Calculated properties

Ag5In [Amm2]
functional: DFT-r2SCAN
cell volume: 216.8 Å³
number of atoms in the cell: 12

LaOI (lanthanum oxide iodide) [P4/nmm, tetragonal]
functional: DFT (LDA)
unit cell volume: 150.3 Å³
number of formula units Z: 2
volume per atom: 25.05 Å³

CdHg5Te6 [C2]
functional: PET-OMat-S (machine-learned potential)
unit cell volume: 805.8 Å³
number of formula units Z: 2
volume per atom: 33.57 Å³

RuSe2 [Pnnm]
functional: DFT-HSE06
cell volume: 107.9 Å³
number of atoms in the cell: 6
volume per atom: 17.98 Å³

Al4Co [Cmmm, orthorhombic]
functional: DFT-r2SCAN
unit cell volume (Z = 2): 149.3 Å³

Cd12Ge17B8O58 [P-4, tetragonal]
functional: PBE0
cell volume V (95 atoms): 1057 Å³

TcOsMnLiO6 [C2, monoclinic]
functional: r2SCAN+U
cell volume V: 207.4 Å³
number of formula units Z: 2

Hg2Cd2Se2STe [Pm, monoclinic]
functional: DFT (LDA)
volume of the conventional unit cell: 227.2 Å³
number of formula units Z: 1
volume per atom: 28.40 Å³

Co2B3 [P63/mmc, hexagonal]
functional: DFT-HSE06
volume of the conventional unit cell: 77.57 Å³
number of formula units Z: 2

cubic barium difluoride [Fm-3m, cubic]
functional: DFT (LDA)
unit cell volume: 222.5 Å³
number of formula units Z: 4
volume per atom: 18.55 Å³

Sc4As3S [Cmmm, orthorhombic]
functional: DFT-r2SCAN
cell volume (Z = 2): 317.3 Å³
volume per atom: 19.83 Å³

KCaVO4 [Cmcm]
functional: DFT-r2SCAN
unit-cell volume: 423.4 Å³
number of atoms in the cell: 28